Calculated properties

Compound; Space group; System; Functional; Cleavage energy Ecl [meV/Å²]; Direction-averaged surface stress (tensile positive) [N/m]
CrOF (001); Pmmn, no. 59; F-terminated, with Cr beneath; r2SCAN+U+rVV10; 28.5; 0.2